Computed values

Calculations on pseudowollastonite-type BaGeO3 in C2/c with r2SCAN shifted to the HSE06 gap yield a nb(589 nm) of 1.69, an index of refraction for a-polarized light (589 nm) of 1.69 and a RI (λ = 589 nm, ⊥ ab plane) of 1.75. As measured, BaGeO3 (hexagonal) has a refractive index of 1.678 (at 589 nm, least principal value).
Calculations on C₃₄H₁₈O₂ in C2 with r2SCAN+rVV10 shifted to the HSE06 gap yield a principal refractive index at 589 nm (axis inclined 16° to c) of 1.86, a nb(589 nm) of 2.33 and a refractive index at 589 nm for light polarized at 28° to a of 2.35.
Calculations on Ag1 As1 In2 S2 in I4̄m2 with r2SCAN+rVV10 shifted to the HSE06 gap yield a refractive index for 589 nm light polarised normal to the c axis of 2.84 and a refractive index at 589 nm for light polarized along c of 2.93.
With r2SCAN+U shifted to the HSE06 gap, we obtain for Co4 In1 O8 in Cm a refractive index at 589 nm for light polarized at 4° to a of 2.68, a nb(589 nm) of 2.68 and a principal refractive index at 589 nm (axis nearly normal to the ab plane) of 2.93.